Computed values

formula  space group  functional  permittivity at 633 nm (ε1)  permittivity at 633 nm (ε2)
Ta₂Al₃  C2/m  r2SCAN  4.4  22
LaMgRh  Pnma  r2SCAN  1.1  20